DFT results

Crystal & Space group & Functional & Result \\
\hline
NiPd$_4$Pt & C2/m & r²SCAN & N_3d(E$_F$) of Ni in states/(eV·Ni atom) 0.66; N_4d(E$_F$) of Pd in states/(eV·Pd atom) 0.97; N_5d(E$_F$) of Pt in states/(eV·Pt atom) 1.02 \\
MgGeP & P-3m1 & r²SCAN & N_4s(E$_F$) of Ge in states/(eV·Ge atom) 0.007; N_4p(E$_F$) of Ge in states/(eV·Ge atom) 0.071; N_3p(E$_F$) of P in states/(eV·P atom) 0.084 \\
Co$_5$ZnAl$_4$ & P4/mmm & r²SCAN & N_3d(E$_F$) of Co in states/(eV·Co atom) 0.38; N_3d(E$_F$) of Zn in states/(eV·Zn atom) 0.023; N_3p(E$_F$) of Al in states/(eV·Al atom) 0.086 \\
Ca$_2$ScPt$_4$Si$_3$ & P-4m2 & r²SCAN & N_3d(E$_F$) of Ca in states/(eV·Ca atom) 0.30; N_3d(E$_F$) of Sc in states/(eV·Sc atom) 0.55; N_5d(E$_F$) of Pt in states/(eV·Pt atom) 0.29; N_3p(E$_F$) of Si in states/(eV·Si atom) 0.39 \\
Ca$_2$Rh$_5$AlSi$_2$ & P4/mbm & r²SCAN & N_3d(E$_F$) of Ca in states/(eV·Ca atom) 0.11; N_4d(E$_F$) of Rh in states/(eV·Rh atom) 0.30; N_3p(E$_F$) of Al in states/(eV·Al atom) 0.18; N_3p(E$_F$) of Si in states/(eV·Si atom) 0.18 \\
ordered MgAuSb$_{0.5}$As$_{0.5}$ & Pm & r²SCAN & N_5d(E$_F$) of Au in states/(eV·Au atom) 0.032; N_5s(E$_F$) of Sb in states/(eV·Sb atom) 0.015; N_5p(E$_F$) of Sb in states/(eV·Sb atom) 0.16; N_4s(E$_F$) of As in states/(eV·As atom) 0.036; N_4p(E$_F$) of As in states/(eV·As atom) 0.17 \\
Y$_2$Mg$_3$Ni$_2$ & C2/m & r²SCAN & N_4d(E$_F$) of Y in states/(eV·Y atom) 0.94; N_3d(E$_F$) of Ni in states/(eV·Ni atom) 0.42 \\
Sc$_3$Ru$_2$PtGa$_3$ & P-62m & r²SCAN & N_3d(E$_F$) of Sc in states/(eV·Sc atom) 0.60; N_4d(E$_F$) of Ru in states/(eV·Ru atom) 0.69; N_5d(E$_F$) of Pt in states/(eV·Pt atom) 0.16; N_4s(E$_F$) of Ga in states/(eV·Ga atom) 0.041; N_4p(E$_F$) of Ga in states/(eV·Ga atom) 0.49 \\
Ba$_2$Cu$_2$SbO$_6$ & C2/m & r²SCAN+U & N_5d(E$_F$) of Ba in states/(eV·Ba atom) 0.028; N_3d(E$_F$) of Cu in states/(eV·Cu atom) 1.06; N_5s(E$_F$) of Sb in states/(eV·Sb atom) 0.010; N_5p(E$_F$) of Sb in states/(eV·Sb atom) 0.016; N_2p(E$_F$) of O in states/(eV·O atom) 0.22 \\
Y$_2$CoSn$_2$ & C2/m & r²SCAN & N_4d(E$_F$) of Y in states/(eV·Y atom) 0.45; N_3d(E$_F$) of Co in states/(eV·Co atom) 0.62; N_5s(E$_F$) of Sn in states/(eV·Sn atom) 0.016; N_5p(E$_F$) of Sn in states/(eV·Sn atom) 0.19 \\
Ca$_3$Au$_8$Sn$_3$ & C2/m & r²SCAN & N_3d(E$_F$) of Ca in states/(eV·Ca atom) 0.33; N_5d(E$_F$) of Au in states/(eV·Au atom) 0.088; N_5s(E$_F$) of Sn in states/(eV·Sn atom) 0.063; N_5p(E$_F$) of Sn in states/(eV·Sn atom) 0.59 \\
Ta$_7$(P$_2$O$_7$)$_8$ & P-1 & r²SCAN & N_5d(E$_F$) of Ta in states/(eV·Ta atom) 0.76; N_3p(E$_F$) of P in states/(eV·P atom) 0.022; N_2p(E$_F$) of O in states/(eV·O atom) 0.021 \\
Hf$_3$CSe$_3$ & P2$_1$/m & r²SCAN & N_5d(E$_F$) of Hf in states/(eV·Hf atom) 0.37; N_2p(E$_F$) of C in states/(eV·C atom) 0.037; N_4p(E$_F$) of Se in states/(eV·Se atom) 0.074 \\
Ta8Au & I4/mmm & r²SCAN & N_5d(E$_F$) of Ta in states/(eV·Ta atom) 0.60; N_5d(E$_F$) of Au in states/(eV·Au atom) 0.10 \\
Rh2IrZn & P4/mmm & r²SCAN & N_4d(E$_F$) of Rh in states/(eV·Rh atom) 0.95; N_5d(E$_F$) of Ir in states/(eV·Ir atom) 1.28; N_3d(E$_F$) of Zn in states/(eV·Zn atom) 0.023 \\
La3PSe2 & C2/m & r²SCAN+rVV10 & N_5d(E$_F$) of La in states/(eV·La atom) 0.63; N_4f(E$_F$) of La in states/(eV·La atom) 0.12; N_3p(E$_F$) of P in states/(eV·P atom) 0.056; N_4p(E$_F$) of Se in states/(eV·Se atom) 0.057 \\
Ag$_3$Au$_2$In$_2$ & C2/m & r²SCAN & N_4d(E$_F$) of Ag in states/(eV·Ag atom) 0.044; N_5d(E$_F$) of Au in states/(eV·Au atom) 0.073; N_5s(E$_F$) of In in states/(eV·In atom) 0.12; N_5p(E$_F$) of In in states/(eV·In atom) 0.38 \\
Mg8PtGa2 & C2/m & r²SCAN & N_5d(E$_F$) of Pt in states/(eV·Pt atom) 0.088; N_4s(E$_F$) of Ga in states/(eV·Ga atom) 0.040; N_4p(E$_F$) of Ga in states/(eV·Ga atom) 0.53 \\
ordered BaGe$_{0.5}$Si$_{0.5}$ & Amm2 & r²SCAN & N_5d(E$_F$) of Ba in states/(eV·Ba atom) 0.30; N_4s(E$_F$) of Ge in states/(eV·Ge atom) 0.017; N_4p(E$_F$) of Ge in states/(eV·Ge atom) 0.098; N_3p(E$_F$) of Si in states/(eV·Si atom) 0.097 \\
Ca$_2$Ni$_3$GaGe$_4$ & P-4m2 & r²SCAN & N_3d(E$_F$) of Ca in states/(eV·Ca atom) 0.26; N_3d(E$_F$) of Ni in states/(eV·Ni atom) 0.49; N_4s(E$_F$) of Ga in states/(eV·Ga atom) 0.025; N_4p(E$_F$) of Ga in states/(eV·Ga atom) 0.14; N_4s(E$_F$) of Ge in states/(eV·Ge atom) 0.037; N_4p(E$_F$) of Ge in states/(eV·Ge atom) 0.34 \\
Ta$_2$NiIr & P4/mmm & r²SCAN & N_5d(E$_F$) of Ta in states/(eV·Ta atom) 0.83; N_3d(E$_F$) of Ni in states/(eV·Ni atom) 0.51; N_5d(E$_F$) of Ir in states/(eV·Ir atom) 0.38 \\
BaAg$_3$Cd$_2$ & P6/mmm & r²SCAN & N_5d(E$_F$) of Ba in states/(eV·Ba atom) 0.74; N_4d(E$_F$) of Ag in states/(eV·Ag atom) 0.039; N_4d(E$_F$) of Cd in states/(eV·Cd atom) 0.009 \\
Ta$_3$CP & Cmcm & r²SCAN & N_5d(E$_F$) of Ta in states/(eV·Ta atom) 0.64; N_2p(E$_F$) of C in states/(eV·C atom) 0.14; N_3p(E$_F$) of P in states/(eV·P atom) 0.12 \\
ScPtAg & Cmcm & r²SCAN & N_3d(E$_F$) of Sc in states/(eV·Sc atom) 0.71; N_5d(E$_F$) of Pt in states/(eV·Pt atom) 0.13; N_4d(E$_F$) of Ag in states/(eV·Ag atom) 0.034 \\